First-principles data

According to MACE-MPA-0 (machine-learned potential), rhombohedral AuPb<sub>2</sub>O<sub>2</sub>I (R-3m, rhombohedral) has a volume of the unit cell (hexagonal axes, Z = 3) of 461.3 Å³ and a volume per atom of 25.63 Å³. According to r2SCAN+rVV10, hexagonal Ta<sub>3</sub>Sb<sub>4</sub> (P6<sub>3</sub>/m, hexagonal) has a volume of the unit cell (14 atoms) of 358.1 Å³ and a volume per atom of 25.58 Å³. At the r²SCAN level, Hf3Ru2Zn (P4/mmm) shows a volume of the unit cell of 102.8 Å³ and a number of formula units Z of 1. At the rVV10 level, trigonal Mo<sub>3</sub>NbSSe<sub>7</sub> (P3m1, trigonal) shows a volume of the unit cell (Z = 1) of 256.1 Å³.